DFT results

r2SCAN predicts that Nb3VRu (space group C2/m) has an imaginary part of the interband dielectric function at 3 eV of 22 and an imaginary part of the interband dielectric function at 5 eV of 15.
r2SCAN gives AgCo$_2$Ti$_3$ (space group P4/mmm, no. 123) an imaginary part of the interband dielectric function at 3 eV of 23 and an imaginary part of the interband dielectric function at 5 eV of 9.7.
r2SCAN predicts that Zr2Pt9Sb (space group P4/mmm) has an imaginary part of the interband dielectric function at 3 eV of 28 and an imaginary part of the interband dielectric function at 5 eV of 10.
r2SCAN gives RuSc$_2$Zn$_2$ (space group I4/mmm, no. 139) an imaginary part of the interband dielectric function at 3 eV of 15 and an imaginary part of the interband dielectric function at 5 eV of 9.0.